Simulation summary

## amorphous Ti0.49Ba0.36Nb0.15O1.715
r2SCAN results
remark: a learned potential made the glass
static dielectric constant: 20.8